Simulation summary

tetragonal SrNiF$_{4}$ in I4/mcm by r²SCAN+U => formation enthalpy -3.17 eV atom⁻¹
Be2C in Fm-3m, Al on C's site, in the growth that favours it most by r²SCAN with HSE06 band edges (remark: further charges may be stable) => defect formation energy at mid-gap 8.84 eV
tungsten mononitride (0001) on dinickel silicide (001) by r²SCAN+rVV10 => interfacial work of separation 5.56 J m⁻², smallest cross-interface atomic separation 2.43 Å, contact potential difference Φ(WN) − Φ(Ni$_{2}$Si) 0.752 eV
rhombohedral ScNi$_{2}$TaO$_{6}$ in R3 by CAM-B3LYP => magnetic moment 0.00 μB per atom
CsMn2PuCl8 in R-3 by r²SCAN+U+rVV10 => NN Mn–Cl separation 2.29 Å, NN Pu–Cl separation 2.73 Å, NN Cs–Cl separation 3.72 Å
cubic calcium fluoride in Fm$\bar{3}$m, O$_{F}$–F$_{i}$ center by HSE06 (remark: O_F–F_i(+2) has rearranged away from the named sites; O_F–F_i(+1) has rearranged away from the named sites) => (2+/+) defect level above the top of the valence band 0.62 eV, (2+/+) defect level below the bottom of the conduction band 8.83 eV
cubic Ba$_{6}$Bi$_{2}$ON in Fm$\bar{3}$m by r²SCAN+rVV10 => formation enthalpy -1.41 eV atom⁻¹
orthorhombic CuNiPtS$_{4}$ in Imma by r2SCAN => Ni-projected spin moment magnitude from a calculation with spin-orbit coupling 0.90 μ_B, net spin moment with SOC 1.00 μB per formula unit
Cu2ZnGeTe4 in I-4 by r²SCAN+SOC (remark: The undoped crystal's own electrons and holes change the coefficient by 10 μV/K or more up to 10²⁰ per cm³ at 300 K, up to 10²⁰ at 600 K and up to 10²⁰ at 900 K, and the second set's often at heavier doping and lower temperature too. Those values, of which some even have their sign reversed, hang on the overlap, and on giving electrons and holes the same relaxation time. r2SCAN can close a real gap. HSE06 gives these bands a gap of 0.37 eV) => Seebeck coefficient S of the undoped material at room temperature -14 μV/K, Seebeck coefficient S of the undoped material at 600 K -15 μV/K, Seebeck coefficient S of the undoped material at 900 K -5 μV/K
LuNi4Cd in F-43m, (100) surface, ending in Cd over 2 Ni by r2SCAN => work function φ 4.29 eV
orthorhombic Mg$_{2}$Pd$_{5}$Ag in Pbam by r2SCAN => real part ε$_{1}$ of the complex permittivity for 633 nm light -4.1, optical dielectric constant (imaginary part, 633 nm) 17
monoclinic Cu$_{2}$CdIn$_{2}$Se$_{3}$S$_{2}$ in Cm by LDA (remark: doubtful: the gap is so narrow that the bands may be crossed or inverted) => computed energy band gap 0.05 eV
orthorhombic Cu$_{2}$GeSSe$_{2}$ in Cmc2$_{1}$, under biaxial strain of +1.2% in the (010) plane by PBEsol => E(ε) − E(0) 2.366 meV per atom, mean in-plane stress σ$_{∥}$ (positive = tensile) 1.562 GPa
rhombohedral Nb$_{2}$Fe$_{3}$Ru in R$\bar{3}$m by r2SCAN => bulk resistivity times mean free path along the axis where the product is largest 25.7 ×10⁻¹⁶ Ω m²
monoclinic Bi$_{2}$Ge$_{2}$O$_{7}$ in C2/m by r2SCAN => strongest IR peak position 663 cm^-1, I$_{IR}$ of the strongest band 2284 km/mol, infrared intensity sum 10379 km/mol, maximum polar LO phonon wavenumber 946 cm^-1
Pd2RhTe4 in C2/m by r2SCAN => shear modulus μ 28.8 GPa, elastic modulus (E) 78.2 GPa, Poisson ratio (ν) 0.36, mass per unit volume 8.55 g/cm^3, inverse volume compressibility 89.7 GPa, A$_{U}$ 0.43